Computed values

## NiPdIn2 in Fm-3m
r2SCAN results
conventional cell volume (Z = 4): 261.9 Å³